Calculated properties

Q: What does AM05 give for NbMo5 (Cmmm)?
A: The unit cell volume (12 atoms) is 187.3 Å³ and the volume per atom is 15.60 Å³.

Q: What does r²SCAN give for tetragonal CuWNbTa (P4mm)?
A: The unit cell volume (4 atoms) is 63.80 Å³.

Task: estimate the rVV10 result for orthorhombic VHfP₂ (Imm2).
Answer: unit cell volume (8 atoms) 129.4 Å³ and volume per atom 16.17 Å³

Task: estimate the r²SCAN result for ScIn3O6 (P2/c).
Answer: unit cell volume 1025 Å³, number of formula units Z 8 and volume per atom 12.81 Å³

Q: What does PBE+D3(BJ) give for rhombohedral GaTlSeTe (R3m)?
A: The unit cell volume (hexagonal axes) is 354.5 Å³ and the number of atoms in the cell is 12.

Task: estimate the HSE result for Sc2Ga4O9 (C2/m).
Answer: unit cell volume (Z = 4) 681.6 Å³ and volume per atom 11.36 Å³

Task: estimate the DFT-LDA result for rhombohedral ZnGeHfSnO₆ (R3).
Answer: unit cell volume (hexagonal axes) 355.6 Å³ and number of atoms in the cell 30

Q: What does r²SCAN give for monoclinic TaRaF₇ (P2₁/m)?
A: The unit cell volume is 275.8 Å³ and the number of atoms in the cell is 18.